Compound & Space group & Functional & Remark & Net moment per formula unit [μB] \\
\hline
tribarium silicate & #140 & r²SCAN0 & - & 0.00 \\
strontium yttrate & #62 & r2SCAN meta-GGA & - & 0.00 \\
CsCd4Bi3 & P4/mmm & r2SCAN meta-GGA & - & 0.00 \\
Cu$_{4}$Mg$_{4}$Sm$_{3}$La$_{13}$ & #160 & r2SCAN meta-GGA & 4f moments left out & 0.00 \\
Al$_{12}$Ga & #2 & r2SCAN meta-GGA & - & 0.00 \\
Tl$_{2}$NaO$_{2}$F$_{3}$ & #59 & DFT (PBE) & - & 0.00 \\
NiZnMg$_{2}$O$_{4}$ & #123 & DFT (PBE) & - & 0.00 \\
C2/c clinoferrosilite (iron(II) metasilicate) & - & r2SCAN meta-GGA & other calculations of this phase find no net moment & 4.0 \\
RuCs$_{2}$BrCl$_{5}$ & #107 & r2SCAN meta-GGA & another spin order may be lower & 2.00 \\
HgMnTe2 & Pmmm & HSE03 & - & 0.00 \\
Sn$_{2}$NaKO$_{3}$ & #198 & r²SCAN+rVV10 & - & 0.00 \\
Ti2InC & P63/mmc & DFT (PBEsol) & - & 0.00 \\